First-principles data

La2Ga3 (Cmce); r²SCAN; real part of the dielectric constant at a wavelength of 633 nm: 2.8; ε″(633 nm): 28
Li₂O₆PuRb₂ (R-3m, #166); HSE06; theoretical E_g: 2.49 eV
URuB4 (Cmmm); r²SCAN+rVV10; density of states N(E) averaged over approximately E_F ± 0.4 eV: 0.817 states/eV per atom
Sn2Te3 (R-3m), +3% biaxial strain in the (0001) plane, other dimensions held; HSE06; theoretical E_g: 0.00 eV
H₂Li₃O₉P₂V (C2/m, #12); r²SCAN+U; Bader volume averaged over Li sites: 3.4 Å^3; Bader volume averaged over V sites: 7.8 Å^3; Bader volume averaged over H sites: 1.5 Å^3; Bader volume averaged over P sites: 2.8 Å^3; Bader volume averaged over O sites: 15.8 Å^3
Cl₈HgTcTl₂ (P-1, #2); r²SCAN+rVV10; absolute local spin moment on Tc including SOC: 2.01 Bohr magnetons
amorphous GeTeSe (atomic ratio Ge:Te:Se = 18:34:48); r²SCAN+rVV10 (remark: a learned potential made the glass; its conductivities tend to be high); minimum thermal conductivity κ_min at room temperature from the Cahill model: 0.23 W/m-K; Cahill–Pohl κ_min(T → ∞): 0.23 W/m-K; speed of sound (longitudinal): 2.09 km/s; transverse sound speed c_T: 1.13 km/s
columbite-type O₂Sn; SOGGA (remark: doubtful); harmonic average of the effective mass of holes over crystal directions: 2.174 m_0
LaS₆Sc₃ (P2₁/m, #11); r²SCAN + SOC (remark: The undoped crystal's own electrons and holes change the coefficient by 10 μV/K or more up to 10¹⁸ per cm³ at 900 K, and the second set's often at heavier doping and lower temperature too. Those values hang on the gap, and on giving electrons and holes the same relaxation time. r2SCAN usually makes a gap too narrow. HSE06 gives these bands a gap of 1.45 eV); intrinsic S at T = 600 K (DOS scattering model): 233 uV/K; intrinsic S at T = 900 K (DOS scattering model): 122 uV/K
CoNi₂Y (R-3m, #166); r²SCAN; electronic density of states at the Fermi level N(E_F): 0.85 per eV per atom
Cs₃F₈U (P6₃mc, #186); r²SCAN+U; energy separation to the next valence band of the same spin: 0.00 eV; E_VBM − E_VBM(opposite spin): 0.29 eV
Ga₄LaNiPd₂ (R-3m, #166); r²SCAN; volume: 17.4 Å3/atom